With PET-OMat-S (machine-learned potential), we obtain for W2Ru5Pt (Amm2) a cell volume (16 atoms) of 231.6 Å³ and a volume per atom of 14.47 Å³. Calculations on Au2CdSnTe4 (I-42m) with OFR2 yield a cell volume of 519.5 Å³ and a number of atoms in the cell of 16. Calculations on MoCoSi2 (P4/mmm) with MACE-MPA-0 (machine-learned potential) yield a cell volume (Z = 1) of 48.60 Å³. Calculations on CsSnBrI2 perovskite (P4/mmm) with DFT-PBEsol yield a cell volume of 219.9 Å³ and a number of formula units Z of 1. Calculations on V11Ru (Immm) with DFT-PBEsol yield a cell volume (Z = 2) of 309.8 Å³ and a volume per atom of 12.91 Å³. With DFT-r2SCAN, we obtain for TiPt2 (Immm) a cell volume of 91.50 Å³ and a number of formula units Z of 2. With DFT-r2SCAN, we obtain for Sc6GaSe3S2 (C2/m) a cell volume of 471.1 Å³, a number of atoms in the cell of 24 and a volume per atom of 19.63 Å³. Calculations on Na (Im-3m) with DFT-r2SCAN yield a cell volume (2 atoms) of 75.34 Å³. With DFT-r2SCAN, we obtain for LaCrCl2F4 (I4/mmm) a cell volume of 367.2 Å³ and a number of atoms in the cell of 16. With DFT-HSE06, we obtain for RaSr2Se3 (P-3m1) a cell volume of 201.9 Å³ and a number of formula units Z of 1. With DFT-PBEsol, we obtain for Pt2CuGa (P4/mmm) a cell volume (4 atoms) of 55.14 Å³ and a volume per atom of 13.79 Å³. Calculations on MgCd2Te3 (Cc) with rev-vdW-DF2 yield a cell volume of 835.2 Å³, a number of atoms in the cell of 24 and a volume per atom of 34.80 Å³.